Computed values

crystal & space group & method & remark & result \\
\hline
thallium chloride (TlCl) & Cmcm, no. 63 & LDA+SOC & - & volume of the unit cell 215.8 Å³; number of atoms in the cell 8 \\
SbSeCl & R3m & r2SCAN+D3(BJ) & - & unit cell volume (hexagonal axes) 254.4 Å³; number of formula units Z 3 \\
Al$_{2}$Ag$_{3}$In$_{3}$ & P$\bar{6}$m2, no. 187 & BLYP & doubtful: it relaxed to a cell whose proportions differ from the given one's by over 8% & volume of the conventional unit cell (8 atoms) 194.1 Å³ \\
Rh2ZnH2 & I4/mmm & r2SCAN & - & unit-cell volume 93.60 Å³; number of atoms in the cell 10; volume per atom 9.360 Å³ \\
Cu$_{2}$MoBr$_{6}$ & R$\bar{3}$, no. 148 & r2SCAN+rVV10 & - & volume of the unit cell (hexagonal axes, Z = 3) 666.4 Å³ \\
MgCdZn$_{2}$Te$_{4}$ & I$\bar{4}$2m, no. 121 & r2SCAN & - & unit cell volume 503.2 Å³; number of formula units Z 2 \\
MgZnO$_{2}$ & P$\bar{3}$m1, no. 164 & LDA & - & volume of the unit cell 110.5 Å³; number of formula units Z 3 \\
MgIr$_{2}$O$_{4}$ & Fd$\bar{3}$m, no. 227 & PBE & - & cell volume V 674.2 Å³; number of atoms in the cell 56 \\
gold(III) phosphate (AuPO$_{4}$) & C2/c, no. 15 & r2SCAN+rVV10 & - & unit-cell volume 323.3 Å³; number of formula units Z 4 \\
La$_{3}$RuAg$_{2}$ & Immm, no. 71 & r2SCAN & - & volume of the conventional unit cell (Z = 2) 348.0 Å³; volume per atom 29.00 Å³ \\
GeBi$_{3}$SbS$_{7}$ & P3m1, no. 156 & rev-vdW-DF2 & - & unit-cell volume 300.7 Å³; number of atoms in the cell 12 \\
Hf4VSSe9 & P3m1 & HSE06+D3(BJ) & - & unit cell volume (15 atoms) 337.5 Å³; volume per atom 22.50 Å³ \\